Calculated properties

monoclinic Nd₂CoPtO₆ (P2₁/c) by Boltzmann equation in r²SCAN+U (remark: without scattering by spins) -> ratio of the best direction's lattice thermal conductivity to the worst's at 300 K by the Boltzmann equation in r2SCAN+U 1.23, lattice thermal conductivity in its worst direction at 300 K by the Boltzmann equation in r2SCAN+U 5.09 W/(m K), mean lattice thermal conductivity at 300 K by the Boltzmann equation in r2SCAN+U 5.53 W/(m K), mean lattice thermal conductivity in r2SCAN+U at 300 K in grains of 50 nm 3.0 W/(m K)